* Fe6AlB2 in Immm: r2SCAN magnetic moment 14.16 μB/formula unit
* HgP2 in P-3m1: r2SCAN+D4 net moment per formula unit 0.00 μB
* YSi9O2 in P-3m1: r2SCAN total magnetic moment 0.00 μB/formula unit
* NaPrS2 in Fddd: HSE06 (remark: another spin order may be lower) net moment 2.0 μB/formula unit
* InVO4 in P3121: r2SCAN magnetic moment per formula unit 0.00 μB
* YScSnSe4 in R3m: r2SCAN+rVV10 net moment 0.00 μB/formula unit
* La3Co11Si4 in P-62m: PBE magnetic moment 7.07 μB per formula unit
* LaBiTe3 in R-3m: r2SCAN+rVV10 M_tot per f.u. 0.00 Bohr magnetons
* LiTl in Pm-3m: PBE total spin moment per formula unit 0.00 μB
* Co3Ag3Al2 in Fmmm: r2SCAN (remark: another spin order may be lower) net moment 4.37 μB/formula unit
* SrEu2Bi2 in P-3m1: HSE03 (remark: another spin order may be lower) total magnetic moment 14.0 μB/formula unit
* TiCu in C2/m: r2SCAN magnetic moment per formula unit 0.30 μB
* Hf6TiN8 in Fm-3m: PBEsol net moment 0.00 μB/formula unit
* Y2Mo2C3 in C2/m: r2SCAN magnetic moment 0.00 μB/formula unit
* K2SnBr6 in Pc: PBEsol total spin moment 0.00 μB/formula unit
* DyIrSi3 in I4mm: HSE12s (remark: other calculations of this phase find no net moment) magnetic moment per formula unit 4.97 μB